DFT results

HgGa2S4 (space group C2) by PBEsol -> volume of the conventional unit cell 310.7 Å³, number of atoms in the cell 14, volume per atom 22.19 Å³
cubic PdCs2F6 (space group No. 225) by LDA -> volume of the conventional unit cell (Z = 4) 646.4 Å³, volume per atom 17.96 Å³
cubic Al2CoFe (space group No. 225) by PET-OMat-S (machine-learned potential) -> volume of the conventional unit cell 186.8 Å³, number of atoms in the cell 16
Zn6PbS6Se (space group R3m) by PET-OMat-S (machine-learned potential) -> volume of the conventional unit cell (hexagonal axes, Z = 3) 939.9 Å³
AlSb (space group F-43m) by LDA -> volume of the conventional unit cell 230.5 Å³, number of atoms in the cell 8, volume per atom 28.82 Å³
orthorhombic NiTa (space group No. 62) by r2SCAN+rVV10 -> volume of the conventional unit cell 113.7 Å³, number of formula units Z 4
NiAs-type barium monoxide (space group No. 194) by r2SCAN+SOC -> volume of the conventional unit cell (Z = 2) 82.14 Å³
smithsonite (ZnCO3) (space group R-3c) by PET-MAD-S 1.6 (machine-learned potential) -> volume of the conventional unit cell (hexagonal axes, Z = 6) 280.1 Å³
monoclinic Bi8Se5S (space group No. 12) by rev-vdW-DF2 -> volume of the conventional unit cell 847.8 Å³, number of formula units Z 2
tetragonal ZnRhHf4 (space group No. 123) by MACE-MPA-0 (machine-learned potential) -> volume of the conventional unit cell 115.3 Å³, number of formula units Z 1
orthorhombic SnCoMn (space group No. 63) by HSE06 (remark: doubtful: it relaxed to a cell whose proportions differ from the given one's by over 8%) -> volume of the conventional unit cell (Z = 4) 203.7 Å³, volume per atom 16.97 Å³
tetragonal Pt3PdY2Ge4 (space group No. 115) by r2SCAN -> volume of the conventional unit cell (10 atoms) 184.0 Å³
hexagonal Nb2CaN3 (space group No. 193) by r2SCAN -> volume of the conventional unit cell 272.9 Å³, number of formula units Z 4
Pb2ZrTiO6 (space group I4/m) by r2SCAN+rVV10 -> volume of the conventional unit cell 260.5 Å³, number of atoms in the cell 20
rhombohedral HgPbTe2 (space group No. 166) by r2SCAN -> volume of the conventional unit cell (hexagonal axes, Z = 3) 377.4 Å³, volume per atom 31.45 Å³
cubic ZnAu2Ge (space group No. 225) by PBEsol -> volume of the conventional unit cell (Z = 4) 267.2 Å³, volume per atom 16.70 Å³